BiAuHfTe4 in Pnma, No. 62 | r2SCAN+rVV10 | unit cell volume: 859.3 Å³ | number of atoms in the cell: 28 | volume per atom: 30.69 Å³
KAgSe in P4/nmm, No. 129 | r2SCAN+rVV10 | unit cell volume: 152.3 Å³ | number of atoms in the cell: 6
ordered In0.5Ga0.5Bi in P-4m2, No. 115 | vdW-DF-cx | cell volume V (4 atoms): 113.8 Å³ | volume per atom: 28.45 Å³
IrSnSe in P2_1/c, No. 14 | PBEsol | cell volume (Z = 4): 240.2 Å³
Gd3Hg5 in Cmcm, No. 63 | r²SCAN | unit cell volume (Z = 4): 802.6 Å³ | volume per atom: 25.08 Å³
La2Fe2CoPtB4 in C222, No. 21 | r²SCAN | volume of the unit cell (20 atoms): 281.9 Å³
Ta2W3Ru2 in R-3m, No. 166 | HSE06 | conventional cell volume (hexagonal axes, Z = 3): 330.4 Å³ | volume per atom: 15.73 Å³
Pb2AlTaO6 in Fm-3m, No. 225 | LDA | cell volume V: 466.5 Å³ | number of formula units Z: 4
TiFe3Co8Al4 in Pm-3m, No. 221 | r²SCAN | cell volume V (16 atoms): 185.0 Å³
Te in C2/m | LDA | unit-cell volume (6 atoms): 188.4 Å³
Hf3Zr4TiN8 in R-3m, No. 166 | r²SCAN | unit-cell volume (hexagonal axes): 556.8 Å³ | number of formula units Z: 3 | volume per atom: 11.60 Å³
TaWNb2 in F-43m | PBE | unit cell volume (16 atoms): 280.7 Å³
bcc wolfram | PBEsol | unit cell volume (2 atoms): 31.41 Å³
PdNi in Pm-3m, No. 221 | PET-OMat-S (machine-learned potential) | volume of the unit cell (Z = 1): 26.33 Å³ | volume per atom: 13.17 Å³
Cs2SiH6 in Fm-3m, No. 225 | HSE06 | conventional cell volume (36 atoms): 620.6 Å³
Al2V2O7 in C2/c | HSE06 | cell volume V (44 atoms): 502.0 Å³